Simulation summary

We ran PBEsol+DMFT on a substitutional Ni impurity at the Ir site (Ni<sub>Ir</sub>) (site 1 of 3) in Y<sub>2</sub>Ir<sub>4</sub>CoSi<sub>3</sub> (space group P-4m2) (1 in 16) and found that its largest screened d-shell local moment in the paramagnetic phase is 0.708 Bohr magnetons and its largest instantaneous d-shell magnetic moment is 1.610 Bohr magnetons.